Calculated properties

r2SCAN with HSE06 band edges predicts that antisite indium on the bismuth sublattice in Bi3InMo2O12 in C2/c, #15 (4e Wyckoff site, (x, y, z) = (0, 0.16, 0.25)) has an E_ZPL (hole capture, initial charge -1) of 3.08 eV, a relaxation energy for hole capture in charge state -1 of 0.94 eV, an average phonon energy ⟨ħω⟩ for hole trapping at a defect of charge -1 of 48 meV, a classical energy barrier for hole capture by multiphonon emission at charge -1 of 1.21 eV, a luminescence band maximum for radiative capture of a hole by the defect with charge -1 of 2.14 eV and a FWHM at room temperature of the luminescence from hole capture by a centre of charge -1 of 0.59 eV.